Al6P4SbAs (space group Cm) was studied in PET-MAD-S 1.6 (machine-learned potential), where its unit cell volume equals 534.0 Å³, its number of atoms in the cell equals 24 and its volume per atom equals 22.25 Å³.
Hg2PbS2Se (space group I-4m2) was studied in GGA-PBEsol, where its unit cell volume (12 atoms) equals 355.0 Å³.
Ba7Sb3N2 (space group I4/mmm) was studied in SG4, where its unit cell volume (24 atoms) equals 810.7 Å³.
AgIn6Sn3 (space group P21/m) was studied in r2SCAN meta-GGA, where its unit cell volume (20 atoms) equals 528.8 Å³.
B2 RhGa was studied in AM05, where its unit cell volume equals 26.76 Å³ and its number of formula units Z equals 1.
Within MS1, AlB2-type TaB2 (space group P6/mmm) is found to have a unit cell volume (Z = 1) of 27.21 Å³.
Within PET-OMat-S (machine-learned potential), Co2Ni3 (space group Immm) is found to have a unit cell volume (10 atoms) of 107.9 Å³ and a volume per atom of 10.79 Å³.
Within GGA-PBEsol, BaCaHf2O6 (space group P4/mmm) is found to have a unit cell volume (10 atoms) of 139.4 Å³.
Within MACE-MPA-0 (machine-learned potential), willemite-II trisilicon tetranitride is found to have a unit cell volume of 273.0 Å³, a number of atoms in the cell of 28 and a volume per atom of 9.751 Å³.
Within r2SCAN meta-GGA, CsZr2N3 (space group P-6m2) is found to have a unit cell volume (6 atoms) of 94.86 Å³.
TaW2MnB4 (space group Pmm2) was studied in r2SCAN meta-GGA, where its unit cell volume (8 atoms) equals 81.52 Å³ and its volume per atom equals 10.19 Å³.
Within r2SCAN meta-GGA, In6NSb2PAs2 (space group Cm) is found to have a unit cell volume of 658.5 Å³ and a number of formula units Z of 2.
Cs2HgPdI6 (space group I4/mmm) was studied in r2SCAN+rVV10, where its unit cell volume equals 814.8 Å³, its number of formula units Z equals 2 and its volume per atom equals 40.74 Å³.
Cs2CeI6 (space group Fm-3m) was studied in GGA-PBE, where its unit cell volume equals 1828 Å³ and its number of atoms in the cell equals 36.
Within HSE06 hybrid DFT, KBa15NpW7O40 (space group Cm) is found to have a unit cell volume of 1989 Å³ and a number of formula units Z of 2.
WRu2Al8 (space group C2/m) was studied in GGA-PBEsol, where its unit cell volume equals 315.1 Å³ and its number of formula units Z equals 2.